Calculated properties

orthorhombic In2S3 (indium(III) sulfide) (space group #36), absolute temperature 600 K by r2SCAN+rVV10 -> c-axis lattice thermal conductivity 2.0 W/(m·K)
Ba2LuSbO6 (space group Fm-3m), at 600 K by r²SCAN -> lattice thermal conductivity 2.7 W/(m·K), isotopically pure lattice thermal conductivity 2.7 W/(m·K), lattice contribution to the thermal conductivity with 100 nm grains 2.3 W/(m·K), phonon thermal diffusivity Dph 1.0 mm²/s, constant-volume volumetric heat capacity ρc_v 2.67 MJ/(m³ K), heat-capacity-weighted anharmonic phonon linewidth as a percentage of frequency 4.6
monoclinic Ba2WO3F4 (space group #9), absolute temperature 300 K by r²SCAN -> lattice thermal conductivity 1.3 W/(m·K), isotopically pure lattice thermal conductivity 1.3 W/(m·K), lattice contribution to the thermal conductivity with 100 nm grains 1.2 W/(m·K), phonon thermal diffusivity Dph 0.59 mm²/s, constant-volume volumetric heat capacity ρc_v 2.21 MJ/(m³ K), heat-capacity-weighted anharmonic phonon linewidth as a percentage of frequency 4.5
CuPdP2O7 (space group C2/c), at 600 K by r²SCAN -> lattice thermal conductivity 2.4 W/(m·K), isotopically pure lattice thermal conductivity 2.4 W/(m·K), lattice contribution to the thermal conductivity with 100 nm grains 2.1 W/(m·K), phonon thermal diffusivity Dph 0.82 mm²/s, constant-volume volumetric heat capacity ρc_v 2.94 MJ/(m³ K), heat-capacity-weighted anharmonic phonon linewidth as a percentage of frequency 3.8
orthorhombic Tb2TiO5, absolute temperature 300 K by r²SCAN -> lattice thermal conductivity 7.6 W/(m·K), isotopically pure lattice thermal conductivity 7.6 W/(m·K), lattice contribution to the thermal conductivity with 100 nm grains 4.2 W/(m·K), phonon thermal diffusivity Dph 3.2 mm²/s, constant-volume volumetric heat capacity ρc_v 2.37 MJ/(m³ K), heat-capacity-weighted anharmonic phonon linewidth as a percentage of frequency 2.1
monoclinic CoSnS (space group #14), absolute temperature 600 K by r²SCAN -> a-axis lattice thermal conductivity 6.0 W/(m·K), lattice contribution to the b-axis thermal conductivity 5.6 W/(m·K), c-axis lattice thermal conductivity 6.2 W/(m·K)
orthorhombic Mg3CrN4 (space group #31), absolute temperature 300 K by r²SCAN -> a-axis lattice thermal conductivity 29 W/(m·K), lattice contribution to the b-axis thermal conductivity 23 W/(m·K), c-axis lattice thermal conductivity 29 W/(m·K)
orthorhombic Ca3AlSb3 (space group #62), absolute temperature 300 K by r2SCAN+rVV10 -> lattice thermal conductivity 1.9 W/(m·K), isotopically pure lattice thermal conductivity 1.9 W/(m·K), lattice contribution to the thermal conductivity with 100 nm grains 1.4 W/(m·K), phonon thermal diffusivity Dph 1.4 mm²/s, constant-volume volumetric heat capacity ρc_v 1.35 MJ/(m³ K), heat-capacity-weighted anharmonic phonon linewidth as a percentage of frequency 1.6
monoclinic ScAs3O9 (space group #9), absolute temperature 600 K by r²SCAN -> a-axis lattice thermal conductivity 1.3 W/(m·K), lattice contribution to the b-axis thermal conductivity 1.3 W/(m·K), c-axis lattice thermal conductivity 1.2 W/(m·K)
Mn3WO6 (space group R3), at 300 K by r2SCAN+U -> lattice thermal conductivity 3.5 W/(m·K), isotopically pure lattice thermal conductivity 3.5 W/(m·K), lattice contribution to the thermal conductivity with 100 nm grains 2.5 W/(m·K), phonon thermal diffusivity Dph 1.2 mm²/s, constant-volume volumetric heat capacity ρc_v 2.86 MJ/(m³ K), heat-capacity-weighted anharmonic phonon linewidth as a percentage of frequency 3.7
monoclinic RbSmP4O12 (space group #15), absolute temperature 600 K by r²SCAN -> a-axis lattice thermal conductivity 1.1 W/(m·K), lattice contribution to the b-axis thermal conductivity 1.0 W/(m·K), c-axis lattice thermal conductivity 0.91 W/(m·K)
trigonal Pr2O2(CN2) (space group #164), absolute temperature 300 K by r²SCAN -> lattice thermal conductivity 8.8 W/(m·K), isotopically pure lattice thermal conductivity 8.9 W/(m·K), lattice contribution to the thermal conductivity with 100 nm grains 6.3 W/(m·K), phonon thermal diffusivity Dph 4.6 mm²/s, constant-volume volumetric heat capacity ρc_v 1.91 MJ/(m³ K), heat-capacity-weighted anharmonic phonon linewidth as a percentage of frequency 2.5
trigonal RbAu3S2 (space group #164), absolute temperature 300 K by r2SCAN+rVV10 -> a-axis lattice thermal conductivity 0.48 W/(m·K), lattice contribution to the b-axis thermal conductivity 0.48 W/(m·K), c-axis lattice thermal conductivity 0.38 W/(m·K)
rhombohedral TlBiTe2 (thallium bismuth telluride) (space group #166), absolute temperature 300 K by r2SCAN+rVV10 -> lattice thermal conductivity 1.2 W/(m·K), isotopically pure lattice thermal conductivity 1.2 W/(m·K), lattice contribution to the thermal conductivity with 100 nm grains 1.1 W/(m·K), phonon thermal diffusivity Dph 1.1 mm²/s, constant-volume volumetric heat capacity ρc_v 1.18 MJ/(m³ K), heat-capacity-weighted anharmonic phonon linewidth as a percentage of frequency 4.0
tetragonal La2NHTe (space group #119), absolute temperature 600 K by r²SCAN -> a-axis lattice thermal conductivity 3.2 W/(m·K), lattice contribution to the b-axis thermal conductivity 3.2 W/(m·K), c-axis lattice thermal conductivity 1.3 W/(m·K)
C49 TiSi2 (space group Cmcm), at 600 K by r²SCAN (remark: metallic, and in good metals electrons carry most of the heat; by r2SCAN, their part is 43 W/(m K) at 300 K; the lattice part leaves out scattering by electrons, so may be too high) -> lattice thermal conductivity 18 W/(m·K), isotopically pure lattice thermal conductivity 19 W/(m·K), lattice contribution to the thermal conductivity with 100 nm grains 14 W/(m·K), phonon thermal diffusivity Dph 6.4 mm²/s, constant-volume volumetric heat capacity ρc_v 2.80 MJ/(m³ K), heat-capacity-weighted anharmonic phonon linewidth as a percentage of frequency 0.85
hexagonal Li8GeO6 (space group #185), absolute temperature 300 K by r²SCAN -> a-axis lattice thermal conductivity 7.6 W/(m·K), lattice contribution to the b-axis thermal conductivity 7.6 W/(m·K), c-axis lattice thermal conductivity 7.2 W/(m·K)
CaTa2O6 (space group Pnma), at 600 K by r²SCAN -> lattice thermal conductivity 3.2 W/(m·K), isotopically pure lattice thermal conductivity 3.2 W/(m·K), lattice contribution to the thermal conductivity with 100 nm grains 2.8 W/(m·K), phonon thermal diffusivity Dph 1.0 mm²/s, constant-volume volumetric heat capacity ρc_v 3.08 MJ/(m³ K), heat-capacity-weighted anharmonic phonon linewidth as a percentage of frequency 4.7
triclinic CuCo2(PO4)2 (space group #2), absolute temperature 300 K by r2SCAN+U -> lattice thermal conductivity 9.4 W/(m·K), isotopically pure lattice thermal conductivity 9.4 W/(m·K), lattice contribution to the thermal conductivity with 100 nm grains 5.7 W/(m·K), phonon thermal diffusivity Dph 3.8 mm²/s, constant-volume volumetric heat capacity ρc_v 2.50 MJ/(m³ K), heat-capacity-weighted anharmonic phonon linewidth as a percentage of frequency 1.6
monoclinic Co2(AsO4)Cl (space group #11), absolute temperature 600 K by r2SCAN+U -> lattice thermal conductivity 2.1 W/(m·K), isotopically pure lattice thermal conductivity 2.1 W/(m·K), lattice contribution to the thermal conductivity with 100 nm grains 1.7 W/(m·K), phonon thermal diffusivity Dph 0.76 mm²/s, constant-volume volumetric heat capacity ρc_v 2.72 MJ/(m³ K), heat-capacity-weighted anharmonic phonon linewidth as a percentage of frequency 6.0
trigonal WMo3Se4S4 (space group #156), absolute temperature 600 K by r2SCAN+rVV10 -> a-axis lattice thermal conductivity 34 W/(m·K), lattice contribution to the b-axis thermal conductivity 34 W/(m·K), c-axis lattice thermal conductivity 0.51 W/(m·K)
orthorhombic SrSc2O4 (strontium scandate) (space group #63), absolute temperature 600 K by r²SCAN -> a-axis lattice thermal conductivity 5.5 W/(m·K), lattice contribution to the b-axis thermal conductivity 3.5 W/(m·K), c-axis lattice thermal conductivity 4.0 W/(m·K)
Ba2Pt3O8 (space group R-3m), at 300 K by r²SCAN -> a-axis lattice thermal conductivity 14 W/(m·K), lattice contribution to the b-axis thermal conductivity 14 W/(m·K), c-axis lattice thermal conductivity 8.5 W/(m·K)
orthorhombic Ba2Cu2O5 (space group #33), absolute temperature 600 K by r²SCAN -> lattice thermal conductivity 1.4 W/(m·K), isotopically pure lattice thermal conductivity 1.4 W/(m·K), lattice contribution to the thermal conductivity with 100 nm grains 1.2 W/(m·K), phonon thermal diffusivity Dph 0.59 mm²/s, constant-volume volumetric heat capacity ρc_v 2.31 MJ/(m³ K), heat-capacity-weighted anharmonic phonon linewidth as a percentage of frequency 4.8